First-principles data

Q: What does DFT-HSE06 give for KTl3Se2 [C2/m]?
A: The magnetic moment is 0.00 μB per formula unit.

Task: estimate the DFT-PBEsol result for Ba4HgSi [P21/m].
Answer: total spin moment 0.00 μB per formula unit

Task: estimate the DFT-r2SCAN result for hexagonal intermetallic NaZn3Ga2 [P6/mmm].
Answer: magnetic moment 0.00 μB per formula unit

Q: What does DFT-r2SCAN give for tetragonal Li5N2H2Br [I4/mmm]?
A: The total spin moment is 0.00 μB/formula unit.

Q: What does PBE+U give for orthorhombic gadolinium lead vanadium oxide (Gd3PbVO8) [Cmcm]?
A: The total spin moment is 0.00 μB per formula unit.

Q: What does DFT-r2SCAN give for monoclinic cerium zirconium oxide (CeZr11O24) [Cm]?
A: The total spin moment is 0.00 μB/formula unit.

Task: estimate the r²SCAN+rVV10 result for Pd2CuAg [R-3m].
Answer: total magnetic moment per formula unit 0.00 μB

Q: What does DFT-PBEsol give for tetragonal PbVO2H [P4/mmm] (remark: not the ground state)?
A: The total magnetic moment is 1.38 μB/formula unit.